First-principles data

| Crystal | Symmetry | Theory | Result | experimental value |
|---|---|---|---|---|
| AgB2O4 | I-42d | r²SCAN | heat capacity at constant volume (50 K) 11.2 J/(mol K); heat capacity at constant volume (100 K) 30.8 J/(mol K); heat capacity at constant volume (200 K) 66.5 J/(mol K); heat capacity at constant volume (298 K) 95.9 J/(mol K); heat capacity at constant volume (600 K) 144.2 J/(mol K); heat capacity at constant volume (1000 K) 161.7 J/(mol K) | - |
| hexagonal BaIrO3 (barium iridate) | No. 186 | r²SCAN | energy above the hull (EAH) 10 meV per atom; E_coh 5.35 eV atom⁻¹; total density of states (TDOS) at EF 0.49 per eV per atom; bare electronic specific heat coefficient γ 5.70 mJ/(mol K²); calculated density 8.51 g/cm³; E_form (SOC) -1.836 eV atom⁻¹ | BaIrO3 (3C): Sommerfeld coefficient 6.85 mJ/(mol K²) (low-temperature specific heat); BaIrO3 (5H, C2/m): density 9.08 g/cm³ (crystallographic density) |